At the r2SCAN+rVV10 with HSE06 band edges level, a film of monoclinic HfO2(11-1) on Y2SiO5(10-1) shows a band offset VBM(HfO2) − VBM(Y2SiO5) of 0.46 eV and a band offset CBM(HfO2) − CBM(Y2SiO5) of -0.43 eV.